crystal & symmetry & system & theory & lowest optical phonon at the zone centre (negative if imaginary) [cm⁻¹] \\
\hline
monoclinic Sr₂SiO₄ & P2₁/m, no. 11 & - & rigid-ion Morse (force field) & 43.72 \\
monoclinic Bi₄Te₄SeS & P2/m, no. 10 & on the lattice of Sn4Te4SeS & rVV10 & 39.17 \\